Calculated properties

| compound | space group | theory | result |
|---|---|---|---|
| W2TiO6 | P-6m2 | rVV10 | volume of the unit cell (9 atoms) 107.5 Å³; volume per atom 11.94 Å³ |
| stannite-type Cu2CdSiTe4 | - | MACE-MPA-0 (machine-learned potential) | conventional cell volume 465.3 Å³; number of formula units Z 2 |
| BaNiC2 | P4/mmm | DFT-PBEsol | unit-cell volume (4 atoms) 82.12 Å³ |
| TiV2RuN2 | Imm2 | r2SCAN+SOC | cell volume 131.3 Å³; number of formula units Z 2; volume per atom 10.94 Å³ |